Task: estimate the HSE06 result for kesterite copper cadmium germanium sulfide (I-4).
Answer: conventional cell volume (16 atoms) 323.2 Å³ and volume per atom 20.20 Å³

Q: What does PBE give for Ba2LaNbO6 (Fm-3m)?
A: The cell volume V is 669.0 Å³, the number of atoms in the cell is 40 and the volume per atom is 16.73 Å³.

Task: estimate the vdW-DF2 result for PbAlO(BO3) (Pnma).
Answer: unit cell volume (Z = 4) 345.5 Å³ and volume per atom 12.34 Å³

Task: estimate the SCAN result for orthorhombic ordered Rb<sub>0.5</sub>Na<sub>0.5</sub>Mg<sub>0.5</sub>Cd<sub>0.5</sub>Bi (Pmm2).
Answer: unit cell volume 201.8 Å³ and number of atoms in the cell 6

Task: estimate the LDA result for orthorhombic ZnZrSb<sub>2</sub> (Amm2).
Answer: unit cell volume 170.7 Å³ and number of atoms in the cell 8

Q: What does PBEsol give for Li2SbTe (Amm2)?
A: The cell volume (8 atoms) is 192.2 Å³ and the volume per atom is 24.03 Å³.

Q: What does MACE-MPA-0 (machine-learned potential) give for dhcp cobalt?
A: The unit cell volume (4 atoms) is 43.54 Å³.

Q: What does PBEsol give for cubic BaKP (F-43m)?
A: The cell volume is 427.8 Å³, the number of atoms in the cell is 12 and the volume per atom is 35.65 Å³.